| formula | symmetry | functional | result |
|---|---|---|---|
| ordered Hf0.5Zr0.5B2 | No. 191 | r²SCAN | total DOS at the Fermi energy calculated with SOC 0.09 per eV per atom; cohesion energy calculated with SO coupling 7.13 eV/atom |
| HfTi4N4 | No. 87 | r²SCAN | total DOS at the Fermi energy calculated with SOC 0.48 per eV per atom; cohesion energy calculated with SO coupling 6.63 eV/atom |
| Sc6TcTl2 | P-62m | r²SCAN | total DOS at the Fermi energy calculated with SOC 0.90 per eV per atom |
| Ba2Pt4GaSb3 | No. 115 | r²SCAN | total DOS at the Fermi energy calculated with SOC 0.53 per eV per atom |
| CaHfNi4Si4 | No. 123 | r²SCAN | total DOS at the Fermi energy calculated with SOC 0.51 per eV per atom; cohesion energy calculated with SO coupling 5.19 eV/atom |
| Y2HfZrN4 | P2/m | r²SCAN | total DOS at the Fermi energy calculated with SOC 0.22 per eV per atom; cohesion energy calculated with SO coupling 6.84 eV/atom |
| Sc9C2Bi3 | P-3m1 | r²SCAN | total DOS at the Fermi energy calculated with SOC 0.72 per eV per atom |
| Cs2AlU3O12 | No. 166 | r²SCAN | total DOS at the Fermi energy calculated with SOC 0.37 per eV per atom |
| PrPt | No. 63 | r²SCAN | total DOS at the Fermi energy calculated with SOC 0.64 per eV per atom |
| Mg7Sn5 | No. 12 | r²SCAN | total DOS at the Fermi energy calculated with SOC 0.27 per eV per atom |
| Au2F | No. 5 | r²SCAN | total DOS at the Fermi energy calculated with SOC 0.28 per eV per atom |
| Y2AuSi2 | No. 127 | r²SCAN | total DOS at the Fermi energy calculated with SOC 0.46 per eV per atom |
| MgMnSn4 | No. 140 | r²SCAN | total DOS at the Fermi energy calculated with SOC 0.45 per eV per atom |
| Ta2Nb4Mo | No. 2 | r²SCAN | total DOS at the Fermi energy calculated with SOC 1.17 per eV per atom |
| Na3NiOs2O9 | No. 164 | r2SCAN+U | total DOS at the Fermi energy calculated with SOC 0.27 per eV per atom |
| Mg2PtAg | No. 47 | r²SCAN | total DOS at the Fermi energy calculated with SOC 0.30 per eV per atom |
| MnPdPt2 | P4/mmm | r²SCAN | total DOS at the Fermi energy calculated with SOC 0.80 per eV per atom |
| Ba2InGeTe5 | No. 36 | r2SCAN+rVV10 | total DOS at the Fermi energy calculated with SOC 0.35 per eV per atom |
| ScOsGe | P-62m | r²SCAN | total DOS at the Fermi energy calculated with SOC 0.19 per eV per atom |
| Mg4Pt2In5 | No. 10 | r²SCAN | total DOS at the Fermi energy calculated with SOC 0.34 per eV per atom |
| LaHfPt2Al | No. 119 | r²SCAN | total DOS at the Fermi energy calculated with SOC 0.81 per eV per atom; cohesion energy calculated with SO coupling 5.87 eV/atom |
| Cu2AuInS4 | No. 121 | r²SCAN | total DOS at the Fermi energy calculated with SOC 0.69 per eV per atom |
| YMgPt2Ga4 | No. 38 | r²SCAN | total DOS at the Fermi energy calculated with SOC 0.32 per eV per atom |
| Ag2BiCuF8 | No. 2 | r²SCAN | total DOS at the Fermi energy calculated with SOC 0.40 per eV per atom |